Computed values

1. C$_{19}$H$_{20}$O (Cmc2$_{1}$): r²SCAN+rVV10 with HSE06 band edges n type limit below conduction band 1.01 eV